Calculated properties

In3Ga2As4Sb [Cm], neutral As vacancy (site 3 of 4), 30-atom cell, from the pure elements by DFT-PBEsol -> formation energy E_f 2.4 eV
Mg2 S1 Te6 Zn5 [R3m, rhombohedral], V_{Te}× defect (site 1 of 6), 42-site supercell, all Δμ = 0 relative to the elemental phases by r2SCAN+rVV10 (remark: doubtful: it includes the strain energy of another functional's geometry) -> formation energy E_f 3.2 eV